First-principles data

formula & symmetry & theory & remark & result \\
\hline
Co2 Ga4 Ir1 Pd1 & C2 & DFT-PBEsol & another spin order may be lower & magnetic moment per formula unit 1.22 μB \\
Lu5Ni2Bi & I4/mcm & DFT-PBE & - & total magnetic moment per formula unit 0.00 μB \\
Li1 Np1 O8 Sb2 & Cmmm & r²SCAN+U & - & magnetic moment 0.00 μB per formula unit \\
Fe4 Mn3 & C2/m & HISS & another spin order may be lower & net moment 21.85 μB/formula unit \\
Pd2 V1 & Immm & DFT-r2SCAN & - & net moment per formula unit 0.00 μB \\
Na2AgP & Cmcm & DFT-r2SCAN & - & net magnetic moment 0.00 μB per formula unit \\
Co3 V2 Zr1 & P4/mmm & HSEsol & another spin order may be lower & magnetic moment 4.91 μB/formula unit \\
As1 Mg1 Na1 & P4/nmm & DFT-HSE06 & - & net moment 0.00 μB/formula unit \\
MoNiB & Pnma & DFT-r2SCAN & - & net moment per formula unit 0.00 μB \\
Ba2 F18 Na3 Th3 & Im-3m & DFT-r2SCAN & - & magnetic moment per formula unit 0.00 μB \\
Hf2Si & P6222 & DFT-r2SCAN & - & magnetic moment per formula unit 0.00 μB \\
NaO3 & Imm2 & DFT-PBEsol & - & total magnetic moment per formula unit 0.00 μB \\
Hf1 Pt3 & R-3m & DFT-r2SCAN & - & total spin moment 0.00 μB per formula unit \\
Cl2 F1 H1 K1 V1 & Pmmm & DFT-PBEsol & another spin order may be lower & magnetic moment 2.00 μB per formula unit \\
F6 Ga1 Rb2 Tl1 & F-43m & DFT-HSE06 & - & M_tot per f.u. 0.00 Bohr magnetons \\
Au2 Ba3 O6 & C2/m & DFT-r2SCAN & - & total magnetic moment 0.00 μB/formula unit \\